| formula | space group | functional | remark | result |
|---|---|---|---|---|
| Ti₂Ir₂Co₂ZnGa | P4̄m2 | rVV10 | other calculations of this phase find no net moment | net magnetic moment 1.07 μB per formula unit |
| half-Heusler YPdSb | - | r2SCAN+rVV10 | - | total magnetic moment per formula unit 0.00 μB |
| silver indium iodide (AgInI₂) | I4/mcm | r2SCAN+rVV10 | - | total magnetic moment 0.00 μB/formula unit |
| erbium hafnium nitride (ErHfN₂) | R3̄m | r²SCAN | 4f moments left out | magnetic moment per formula unit 0.00 μB |
| MgGe₅As₂ | P4̄m2 | rev-vdW-DF2 | - | total magnetic moment 0.00 μB/formula unit |
| La-Rh-Pd compound LaRh₃Pd₂ | P6/mmm | r²SCAN | - | net magnetisation per formula unit 0.00 μB |
| potassium gold tin sulfide (K₂Au₂SnS₄) | P1̄ | r2SCAN+rVV10 | - | magnetic moment per formula unit 0.00 μB |
| Pb2MnO3 | Immm | rMS-RPBEl | not the ground state | total magnetic moment 3.49 μB per formula unit |
| iron cobalt platinum boride (Fe₂CoPtB₄) | Pm | GGA-PBEsol | another spin order may be lower | total spin moment 0.99 μB per formula unit |
| Ru-Co-Ni compound Ru₃Co₂Ni | P4/mmm | PW91 | another spin order may be lower | magnetic moment per formula unit 3.54 μB |
| Co2Ni | C2/m | r²SCAN | - | total spin moment 4.36 μB per formula unit |
| Ca2Th4P5 | P-3m1 | GGA-PBEsol | - | total magnetic moment 0.00 μB per formula unit |
| luzonite (Cu₃AsS₄) | - | r2SCAN+rVV10 | - | total magnetization 0.00 μB per formula unit |
| barium vanadium oxide (BaVO₃) | P6₃/mmc | r²SCAN | - | magnetic moment 0.5 μB per formula unit |
| silver copper mercury fluoride (AgCuHg₂F₈) | P1̄ | r²SCAN | - | magnetic moment per formula unit 0.00 μB |
| indium manganese gallium fluoride (InMnGaF₆) | P312 | HSE | - | net magnetisation per formula unit 5.00 μB |
| Mn-Cu-Pt-Au compound MnCuPtAu | Pmmm | HSEsol | - | magnetic moment 0.00 μB per formula unit |
| Mg2SnSiP4 | I-4 | r2SCAN+rVV10 | - | magnetic moment 0.00 μB/formula unit |
| Gd-Pt compound GdPt | Pnma | HSE | - | total magnetic moment 7.2 μB/formula unit |
| AgOsCa2O6 | Fm-3m | rVV10 | another spin order may be lower | total magnetic moment 1.40 μB/formula unit |
| MoIn2SbO8 | Cmmm | PBEsol+SOC | other calculations of this phase find no net moment | magnetic moment 0.99 μB/formula unit |
| americium phosphide (AmP₇) | P2₁/c | r²SCAN | - | net moment per formula unit 0.00 μB |
| lithium titanium nitride (LiTi₄N₄) | I4/mmm | GGA-PBEsol | - | net moment per formula unit 0.00 μB |
| GeAsP | Cmc21 | r2SCAN+rVV10 | - | net magnetic moment 0.00 μB per formula unit |